DFT results

Cs2PbAs2 (space group Ibam) / r²SCAN+rVV10 / total magnetic moment per atom 0.00 μB per atom